W2CrS6O3 in Cmmm
functional: HSE06
remark: another spin order may be lower
total spin moment per formula unit: 2.90 μB